Simulation summary

[DFT (r2SCAN)] CdHgZr [F4̄3m]: unit cell volume = 283.4 Å³, number of atoms in the cell = 12, volume per atom = 23.62 Å³
[DFT (r2SCAN)] Pd2ClF3 [P-1]: unit cell volume = 210.6 Å³, number of atoms in the cell = 12
[MACE-MPA-0 (machine-learned potential)] Co₄Cu₃Ge₂ [P3̄m1]: unit cell volume (Z = 1) = 105.0 Å³
[DFT (r2SCAN)] Pt₃Ag₂IrMo₂ [Pmm2]: unit cell volume (8 atoms) = 123.6 Å³
[DFT (PBE)] GeSnO₄ [P4̄m2]: unit cell volume = 66.75 Å³, number of formula units Z = 1
[r²SCAN+rVV10] VCsBr₃ [P6₃/mmc]: unit cell volume (Z = 2) = 306.1 Å³, volume per atom = 30.61 Å³
[DFT (r2SCAN)] PdSr₃Ge₃ [C2/m]: unit cell volume = 746.2 Å³, number of formula units Z = 4
[DFT (PBE)] MgGeN₂ (magnesium germanium nitride) [R3m]: unit cell volume (hexagonal axes, 12 atoms) = 147.7 Å³
[vdW-DF-cx] PbAl2SnO6 [Amm2]: unit cell volume = 226.9 Å³, number of formula units Z = 2
[DFT (r2SCAN)] Nb4Ag3 [P6/mmm]: unit cell volume (7 atoms) = 124.0 Å³, volume per atom = 17.72 Å³
[vdW-DF-cx] NiRhY [Imma]: unit cell volume = 192.7 Å³, number of atoms in the cell = 12
[DFT (PBEsol)] Ag4Ga4Se3S5 [P1]: unit cell volume (16 atoms) = 354.5 Å³, volume per atom = 22.15 Å³
[DFT (LDA)] HgCu₂Sr₂O₂Se₂ [I4/mmm]: unit cell volume = 319.0 Å³, number of atoms in the cell = 18
[DFT (r2SCAN)] GdBaSb [I4/mmm]: unit cell volume (12 atoms) = 440.8 Å³, volume per atom = 36.73 Å³
[PET-OMat-S (machine-learned potential)] CoIrAg [I4mm]: unit cell volume = 86.25 Å³, number of atoms in the cell = 6, volume per atom = 14.38 Å³
[PET-OMat-S (machine-learned potential)] WS₃ (tungsten trisulphide) [P4/nmm]: unit cell volume = 260.1 Å³, number of atoms in the cell = 8